Formula & Space group & Functional & Result \\
\hline
hexagonal hafnium gallium phosphide Hf$_2$GaP & P6$_3$/mmc & AM05 & unit cell volume 147.9 Å³; number of formula units Z 2 \\
cubic KSrDyWO$_6$ & F-43m & r2SCAN+rVV10 & conventional cell volume (40 atoms) 562.0 Å³; volume per atom 14.05 Å³ \\
rutile titanium dioxide & P4$_2$/mnm & PBEsol+U & cell volume (Z = 2) 63.39 Å³ \\
trigonal RbK3(SeS)(CO3) & P3m1 & r2SCAN meta-GGA & volume of the unit cell (10 atoms) 244.6 Å³ \\
rhombohedral tantalum vanadium carbide TaVC$_2$ & R-3m & WC & conventional cell volume (hexagonal axes, 12 atoms) 119.7 Å³ \\
tetragonal Ti$_2$NbPd intermetallic & P4/mmm & r2SCAN+rVV10 & cell volume V (Z = 1) 64.92 Å³ \\
wurtzite lithium chloride & - & MACE-MPA-0 (machine-learned potential) & volume of the conventional unit cell (Z = 2) 86.15 Å³ \\
ferroelectric sodium nitrite & - & PBE+D3 & cell volume V 106.6 Å³; number of formula units Z 2; volume per atom 13.33 Å³ \\